Sc4C3 (space group I-43d) by r2SCAN+rVV10 → mean sound velocity (Debye average) 4.85 km s⁻¹, maximum sound velocity over all directions 7.79 km s⁻¹, min. single-crystal sound speed (all directions) 4.19 km s⁻¹, polycrystalline acoustic impedance 29.3 MRayl, Cahill–Watson–Pohl κ<sub>L</sub>,min at room temperature 1.28 W/m·K
orthorhombic Na<sub>2</sub>PdSe<sub>2</sub> (021) (space group #36) by r2SCAN+rVV10 → γ<sub>surf</sub> 0.50 J/m²
hexagonal MgInGa (space group #189) by DFT (r2SCAN) → ε<sub>1</sub> at 633 nm -37, imaginary permittivity ε″ at 633 nm 34
InGa5AlSb7 (space group R3m) by PET-OMat-S (machine-learned potential) → E<sub>form</sub> -0.13 eV per atom
trigonal Cr<sub>3</sub>TiTe<sub>6</sub> (space group #162) by DFT (r2SCAN) → magnetocrystalline anisotropy field from self-consistent r2SCAN calculations -21.6 T, hardness parameter κ from self-consistent r2SCAN calculations 0.00, self-consistent r2SCAN energy-product limit 0 kJ/m³, magnetisation μ_0M computed with the r²SCAN functional 0.44 T
monoclinic Ga<sub>2</sub>Si<sub>2</sub>O<sub>7</sub> (space group #14), oxygen self-interstitial by hybrid DFT (HSE06) → ε(2+/+) − E<sub>v</sub> 0.76 eV, E<sub>c</sub> − ε(2+/+) 5.07 eV, ε(+/0) − E<sub>v</sub> 1.37 eV, E<sub>c</sub> − ε(+/0) 4.46 eV, ε(0/2-) − E<sub>v</sub> 3.11 eV, E<sub>c</sub> − ε(0/2-) 2.72 eV
Hf<sub>5</sub>Ge<sub>3</sub>(10-10) [P6<sub>3</sub>/mcm] on HoAs(100) [Fm-3m] by r2SCAN+rVV10 → work of separation 2.26 J/m², minimum interfacial distance 2.72 Å, Φ(Hf<sub>5</sub>Ge<sub>3</sub>) − Φ(HoAs) -0.28 eV
Rb5NaO2Se (space group P4/mmm) by r2SCAN+rVV10 → in-plane (ab) hole effective mass 2.5 m_e
hexagonal PtIr<sub>2</sub>Cu<sub>3</sub> (space group #187), biaxially strained by +0.75% in the (0001) plane by optB88-vdW → average volume per atom 13.9 A^3/atom
chalcopyrite magnesium germanium arsenide, under 1.5 GPa pressure by MACE-MPA-0 (machine-learned potential) → lowest ω<sub>opt</sub>(Γ) (< 0 if imaginary) 56.46 1/cm
monoclinic KTlAgBr<sub>5</sub> (space group #15) by r2SCAN+rVV10 → average volume per atom 33.8 A^3/atom
monoclinic Ba<sub>5</sub>PN<sub>5</sub> (space group #12) by DFT (r2SCAN) → electron occupation of the 5p subshell per barium atom 5.9, barycentre of the filled part of the Ba 5p band referenced to the Fermi energy -12.51 eV, electron occupation of the 3p subshell per phosphorus atom 1.2, barycentre of the filled part of the P 3p band referenced to the Fermi energy -4.24 eV, electron occupation of the 2p subshell per nitrogen atom 4.5, barycentre of the filled part of the N 2p band referenced to the Fermi energy -1.66 eV
monoclinic Tl<sub>2</sub>BaNbCl<sub>8</sub> (space group #10) by r2SCAN+rVV10 shifted to the HSE06 gap → refractive index at 589 nm in a direction 30° from the a axis 1.91, refractive index n<sub>b</sub> at 589 nm 2.00, 589 nm refractive index for polarization 46° off the c-axis 2.12
Mg4LaGa3 (space group P4/mmm) by DFT (LDA) → average volume per atom 21.3 A^3/atom
tetragonal CaPrSe<sub>2</sub> (space group #123) by DFT (r2SCAN) → E<sub>form</sub> -2.19 eV per atom
tetragonal Sc<sub>3</sub>Pb (space group #139) by DFT (r2SCAN) → magnetic moment 0.25 Bohr magnetons per atom
monoclinic ordered Hf<sub>0.5</sub>Zr<sub>0.5</sub>Bi<sub>2</sub> (space group #10) by r2SCAN+rVV10 → density of states at the Fermi energy 0.36 per eV per atom
monoclinic BaAg<sub>2</sub>SiSe<sub>2</sub>Te<sub>2</sub> (space group #5) by HSE12s (remark: doubtful) → polycrystalline transverse sound velocity 1.511 km s⁻¹, elastic-constant Debye temperature T<sub>D</sub> 163.4 K
SbN (space group P63mc) by hybrid DFT (HSE06) → calculated smallest direct band-gap energy E<sub>g</sub>,dir 2.60 eV
MnIBr2 (space group Cm) by r2SCAN+U+rVV10 → calculated band gap of the insulating spin channel 3.35 eV
Im-3m W(111) on Pnma Sb2Se3(100) by r2SCAN+rVV10 (remark: this method failed a lab check: work of separation) → work of separation 2.68 J/m²
tetragonal Zr<sub>2</sub>Pt<sub>2</sub>AlSb (space group #122) by DFT (r2SCAN) → modulus of rigidity 67.3 GPa, Young's modulus 175 GPa, Poisson's ratio 0.30, density 9.58 g/cm³, bulk modulus of elasticity 144 GPa, universal anisotropy factor A<sub>U</sub> 0.07
cubic Tl<sub>3</sub>NbS<sub>4</sub> (space group #217), n-type carriers by r2SCAN + spin-orbit coupling → thermopower S with 1e+18 carriers/cm³ at room temperature -488 uV/K, thermopower S with 1e+19 carriers/cm³ at room temperature -294 uV/K, thermopower S with 1e+20 carriers/cm³ at room temperature -124 uV/K, thermopower S with 1e+21 carriers/cm³ at room temperature -67 uV/K
Cs(100) [Im-3m] on RbNdO<sub>2</sub>(0001) [R-3m] by r2SCAN+rVV10 (remark: this method failed a lab check: work of separation) → work of separation 0.49 J/m²
orthorhombic CoPdSi<sub>2</sub> (space group #26), at the lattice parameters of PtPdSi<sub>2</sub> by DFT-PBEsol → density of states within about 0.2 eV of the Fermi energy 0.340 states/eV per atom
monoclinic Ho(C<sub>2</sub>O<sub>4</sub>)F·4H<sub>2</sub>O (space group #15) by r2SCAN+rVV10 → average volume per atom 10.4 A^3/atom
CaZn2In (space group P4/mmm) by hybrid DFT (HSE06) → lowest ω<sub>opt</sub>(Γ) (< 0 if imaginary) 49.94 1/cm
HoIr2 (space group Fd-3m) by hybrid DFT (HSE06) → E<sub>form</sub> -0.89 eV per atom
tetragonal LaAgGa<sub>2</sub>Al<sub>4</sub> (space group #123) by DFT (r2SCAN) → temperature coefficient of resistivity at room temperature 0.36 % per K, ρ(77 K) 5.0 μΩ·cm, 8 nm wire resistivity at room temperature along the best of three axes 48 μΩ·cm, 300 K current-weighted mean free path of conduction electrons 9.5 nm, Drude relaxation time at room temperature 12 fs, electronic part of the thermal conductivity at room temperature derived from the electrical resistivity via the W–F law 26 W/m·K
triclinic (H<sub>3</sub>O)(HF)<sub>3</sub>F (space group #2) by r2SCAN+rVV10 → d<sub>NN</sub>(H–F) 0.97 Å, d<sub>NN</sub>(O–H) 0.99 Å
Au(111) [Fm-3m]/BaF<sub>2</sub>(110) [Fm-3m] interface, lattice match 3 by r2SCAN+rVV10 with HSE06 band edges (remark: this method failed a lab check: a barrier's change between two metals on one substrate) → electron injection barrier 4.59 eV, hole injection barrier 4.24 eV
orthorhombic cesium aluminum chloride (CsAlCl<sub>4</sub>) (space group #62), (100) surface, top layer Cl, then Cs by r2SCAN+rVV10 → outward displacement of the outermost Cl atoms relative to the slab centre 0.08 Å